Simulation summary

Q: What does r2SCAN give for amorphous Fe73B17Cr10 (remark: a learned potential made the glass)?
A: The mass per unit volume is 7.260 g cm⁻³, the mean coordination number (MCN) is 12.295, the avg. bond length is 2.499 Å and the energy of formation is 0.100 eV per atom.

Q: What does r2SCAN give for Nb4InB2S in P-6m2?
A: The unscreened intraband plasma energy is 3.33 eV, the lowest unscreened intraband plasma energy over electric-field directions is 3.21 eV, the lowest-energy plasmon is 20.12 eV, the opaque-surface solar absorptance α_sol is 48 %, the visible light transmission (VLT) through a 10 nm film is 24 % and the spectral extent of optical hyperbolicity is 0.00 eV.

Q: What does r2SCAN give for Hf3Ta3FeGa2 in P-62m?
A: The Hf 5d contribution to N(E_F) in states per eV per Hf atom is 0.67, the Ta 5d contribution to N(E_F) in states per eV per Ta atom is 0.71, the Fe 3d contribution to N(E_F) in states per eV per Fe atom is 0.62, the Ga 4s contribution to N(E_F) in states per eV per Ga atom is 0.009 and the Ga 4p contribution to N(E_F) in states per eV per Ga atom is 0.19.

Q: What does r2SCAN give for Sn₅AlAu₄ in C2/m, No. 12?
A: The ⟨V_Bader⟩(Au) is 25.1 Å³, the ⟨V_Bader⟩(Al) is 7.3 Å³ and the ⟨V_Bader⟩(Sn) is 26.8 Å³.